r2SCAN predicts that Pd₄Au₃Ge [I4/mmm, No. 139] has an EFG tensor eigenvalue V_zz for Pd of -5.01 ×10²¹ V/m², a η of the EFG at Pd of 0.60, a magnitude of e²qQ/h at the Pd site of 80.0 MHz, a highest-frequency Pd NQR line of 22.6 MHz, an EFG tensor eigenvalue V_zz for Ge of -3.46 ×10²¹ V/m² and a η of the EFG at Ge of 0.00. DD-RSH-CAM predicts that BaCaPH [P6₃mc, No. 186] has a calculated energy gap of 2.78 eV. r2SCAN gives Sr₃MgIrO₆ [R3̄c, No. 167] a formation energy from the elements of -2.50 eV/atom. r2SCAN predicts that Sr₂NiAuIn₄ [Amm2, No. 38] has an elastic tensor component C44 of 25.0 GPa, an elastic tensor component C55 of 24.8 GPa and an elastic tensor component C66 of 48.9 GPa. r2SCAN+U gives SrZn₂MnF₈ [I4̄, No. 82] an elastic shear modulus of 14.6 GPa, a Young's modulus (Y) of 41.4 GPa, a Poisson's ratio of 0.41, a ρ of 4.57 g/cm^3, a bulk modulus of elasticity of 78.8 GPa and a Ranganathan–Ostoja-Starzewski anisotropy index of 5.2. r2SCAN predicts that V₆Mo₃Cr [P2₁/m, No. 11] has an intraband plasma frequency of 4.01 eV, a √⟨v_F²⟩ of 3.06 ×10⁵ m/s, an electrical resistivity times electron MFP of 10.7 ×10⁻¹⁶ Ω m², a smallest intraband plasma frequency of 3.92 eV, a maximum plasma frequency of 4.14 eV and a resistivity scaling figure of merit ρλ for the best axis of 9.85 ×10⁻¹⁶ Ω m². MACE-MPA-0 (machine-learned potential) predicts that ZrIrCoAl [F-43m] has a mean atomic volume of 15.2 Å3/atom. In the lab, La3CuGeSe7 (P63) shows a band gap of 2.0 eV (hexagonal, approximate value). HSE06 predicts that La₃CuGeSe₇ [P6₃, No. 173] has a calculated energy gap of 2.18 eV. r2SCAN predicts that Y₂MgAu₃ [P3̄m1, No. 164] has an elastic tensor component C11 of 121 GPa, an elastic tensor component C12 of 81.8 GPa, an elastic tensor component C13 of 66.7 GPa, an elastic tensor component C33 of 126 GPa, an elastic tensor component C44 of 19.2 GPa and an elastic tensor component C14 of -7.3 GPa. r2SCAN+U predicts that MnNbF6 [P-1] has an elastic tensor component C24 of 14.2 GPa, an elastic tensor component C25 of -1.3 GPa, an elastic tensor component C26 of 2.3 GPa, an elastic tensor component C34 of 0.8 GPa, an elastic tensor component C35 of -3.6 GPa and an elastic tensor component C36 of 1.1 GPa. PET-OMat-S (machine-learned potential) predicts that neutral V_Al (site 3 of 4) in NbMoCoAl₉ [P312, No. 149] (36-atom supercell, referenced to the pure elements) has a formation energy E_f of 1.52 eV. r2SCAN predicts that the (110) surface plane of Y₂MgFeC [P4/mmm, No. 123] (top layer half a layer of Y, then MgFeC) has a site-projected magnetic moment of the outermost Fe atoms of 2.17 μ_B.